Calculated properties

Crystal	Space group	Method	Number of electrons per f.u. not assigned to any atom
La6SnP4	#63	r2SCAN+rVV10	0.03
Y4NiZn	#216	r²SCAN	0.37
BaSr2CaRh	#123	r²SCAN	0.14
Ba5Pd2Sb	#140	r²SCAN	0.05
Y6Pd2N	#14	r²SCAN	0.45
Tb4RhCd	F-43m	r²SCAN	0.05
Li6CdIn	#38	r²SCAN	0.02
Ba3Ca2Sb3	P63/mcm	r2SCAN+rVV10	0.29